{"compound": "Sn2Si4C3Ge3", "space_group": "Cm", "method": "PET-OMat-S (machine-learned potential)", "ΔE_f [eV per atom]": 0.38}
{"compound": "delafossite PtCoO2", "system": "ε_biax = +4.5% in the (0001) plane, all other strains zero", "method": "PBE+U", "N(E) within ~0.2 eV of E_F [states/eV per atom]": 0.135, "strain energy per atom [meV per atom]": 53.56, "average in-plane stress (σ_xx + σ_yy)/2 (tensile > 0) [GPa]": 16.82}
{"compound": "cadmium telluride", "system": "+1% (001) biaxial strain", "method": "B3LYP", "calculated minimum direct band gap [eV]": 1.778, "lab value": "unstrained CdTe (zincblende, F-43m): band gap 1.49 eV (298 K, direct)"}
{"compound": "orthorhombic ZrSnO4", "space_group": "Cmmm, No. 65", "system": "-1% (010) biaxial strain", "method": "HSE06 hybrid DFT", "calculated band gap [eV]": 4.03}
{"compound": "monoclinic NaSi2P3", "space_group": "Cc, No. 9", "method": "r2SCAN+rVV10", "calculated band gap [eV]": 1.16}
{"compound": "trigonal zinc phosphorus triselenide", "space_group": "P-31m, No. 162", "method": "vdW-DF3-opt2", "ρ [g/cm^3]": 4.87, "formation energy with respect to competing phases [meV per atom]": 16}
{"compound": "trigonal TiTc2O6", "space_group": "P-31m, No. 162", "system": "non-spin-polarized", "method": "r2SCAN+U", "ρ [g/cm^3]": 6.12, "N(E_F) [per eV per atom]": 0.017}
{"compound": "orthorhombic potassium aluminate", "space_group": "Ima2, No. 46", "method": "HSE06 hybrid DFT", "calculated band gap [eV]": 5.63}